At the r2SCAN+D3(BJ)-ATM level, Fr2ThI6 (No. 164) shows a theoretical band gap of 3.4 eV. According to r2SCAN meta-GGA, TaPdGe (Pnma) has a resistivity times mean free path along worst axis of 25.4 ×10⁻¹⁶ Ω m². According to GGA-PBEsol, CsInH4 (No. 216) (remark: without LO-TO splitting) has a highest zone-center phonon frequency of 1624 cm-1. According to PBEsol+DMFT, Rb2NbSeBrCl4 (I4mm) has a largest lasting moment of a d shell in the paramagnet of 0.000 μB and a largest instantaneous moment of a d shell of 1.566 μB. At the r2SCAN meta-GGA level, Lu4Zr3O12 (No. 2) shows a bulk over shear modulus of 2.27, a longitudinal sound speed of 5.98 km/s, a transverse sound speed of 3.15 km/s, a mean sound speed of 3.52 km/s, a Debye temperature of 450 K and a minimum lattice thermal conductivity of 1.3 W/(m K). At the r2SCAN+rVV10 level, VNiAs (No. 62) shows a largest atomic moment of 1.76 μB, a magnetisation of 0.00 T, a size of the spin polarisation at Fermi level of 0.00 % and a lead of parallel spins over the best other order of -70 meV per magnetic atom. At the r2SCAN+U level, RbPbMoF6 (No. 74) shows a site moments (Mo) of 1.71 μB. At the HSEsol level, neutral H at an interstitial site in Rh5GaS8 (No. 22) (28-atom cell) shows a density of states within about 0.4 eV of the Fermi level of 0.255 states/eV per atom. According to r2SCAN meta-GGA, LaPd2PtSi (No. 99) has an elastic constant (C11) of 178 GPa, an elastic constant (C12) of 84.9 GPa, an elastic constant (C13) of 123 GPa, an elastic constant (C33) of 190 GPa, an elastic constant (C44) of 53.8 GPa and an elastic constant (C66) of 37.2 GPa. According to r2SCAN+U, Ni2CoTeO6 (R3) (at 300 K) has a frequency below which heat is carried in 100 nm grains (50%) of 94 cm-1 and a frequency below which heat is carried in 100 nm grains (90%) of 181 cm-1. According to r2SCAN meta-GGA, Sc6Rh2Pd (No. 69) has a states at the Fermi level of 0.55 per eV per atom. According to GGA-PBEsol, Ge substituting for Si in VSi2 (I4/mmm) (1 in 18) has a density of states within about 0.4 eV of the Fermi level of 0.430 states/eV per atom. According to r2SCAN meta-GGA, Ca2LaNbO6 (Pc) (at 300 K) has a median free path (heat carriers) of 16 nm, a median speed (heat carriers) of 3.2 km/s and a median lifetime (heat carriers) of 4.6 ps. According to r2SCAN+U, CuNiAuO4 (Imma) (at 300 K) (remark: metallic, and in good metals electrons carry most of the heat; the lattice part leaves out scattering by electrons, so may be too high) has a lattice thermal conductivity (a) of 7.4 W/(m K), a lattice thermal conductivity (b) of 7.6 W/(m K) and a lattice thermal conductivity (c) of 7.9 W/(m K). At the HSE06 hybrid DFT level, a N interstitial in Sr5Ge2N6 (No. 15) (remark: further charges may be stable) shows a transition level above valence band (+3/+2) of 0.20 eV, a transition level below conduction band (+3/+2) of 2.31 eV, a transition level above valence band (+2/+1) of 0.64 eV, a transition level below conduction band (+2/+1) of 1.87 eV, a transition level above valence band (+1/0) of 1.17 eV and a transition level below conduction band (+1/0) of 1.34 eV. According to r2SCAN meta-GGA, M'-LuTaO4 (P2/c) has a bulk over shear modulus of 1.91, a longitudinal sound speed of 4.82 km/s, a transverse sound speed of 2.68 km/s, a mean sound speed of 2.98 km/s, a Debye temperature of 389 K and a minimum lattice thermal conductivity of 1.1 W/(m K). According to r2SCAN+rVV10 and r2SCAN, ZnAlSbTe (No. 160) (remark: signs depend on the cell's orientation) has a piezoelectric stress coefficient (e15) of 0.06 C/m², a piezoelectric stress coefficient (e22) of 0.07 C/m², a piezoelectric stress coefficient (e31) of 0.10 C/m² and a piezoelectric stress coefficient (e33) of -0.03 C/m². According to GGA-PBEsol, TiNb2AlC2 (No. 156) has a volume of 13 Å³/atom. According to r2SCAN meta-GGA, PtPd2Zn6 (No. 12) (-0.75% biaxial strain in the (001) plane) has a theoretical band gap of 0.0 eV. At the r2SCAN+rVV10 level, Bi4Te2O9Br2 (No. 99) shows a mean Bader basin volume (Bi) of 17.8 Å³, a mean Bader basin volume (Te) of 17.4 Å³, a mean Bader basin volume (Br) of 32.1 Å³ and a mean Bader basin volume (O) of 12.5 Å³. According to GGA-PBEsol, YScTl2S4 (No. 10) has a mean electron effective mass of 0.80 m_e. According to r2SCAN+rVV10, copper(II) hydroxide iodate (Cu(IO3)(OH)) (No. 62) (at 300 K) has a cubic forces at classical thermal displacements percent of harmonic of 19. At the r2SCAN+rVV10 level, BaIn2Bi (No. 123) shows a states at Fermi level with spin-orbit coupling of 0.50 per eV per atom. At the r2SCAN meta-GGA level, SrIrSn (No. 12) shows a states at the Fermi level per eV per atom of its element (Sr 4d) of 0.15, a states at the Fermi level per eV per atom of its element (Ir 5d) of 0.53, a states at the Fermi level per eV per atom of its element (Sn 5s) of 0.017 and a states at the Fermi level per eV per atom of its element (Sn 5p) of 0.29.